Computed values

At the DD-RSH-CAM level, Sb_{Sn} in GeO16Sn7 (space group #71) (2a position with (x, y, z) = (0, 0, 0)) shows a (+/0) charge transition level above the VBM of 4.13 eV and a (+/0) charge transition level below the CBM of 0.02 eV.

According to HSE06 hybrid DFT, pentlandite-type Co8RhS8 has a largest absolute integrated magnetization in any Co atomic sphere of 1.99 μ_B and a largest absolute integrated magnetization in any S atomic sphere of 0.12 μ_B.